When dilute-limit Te incorporation in MnFe2Ge3 [Cmmm] is calculated with DFT (r2SCAN), the Ge-site substitutional solution enthalpy of Te is 0.31 eV, the E_sol(Te_Ge) at the solubility limit is 1.15 eV and the ΔV per Te-for-Ge substitution is 8.6 Å3.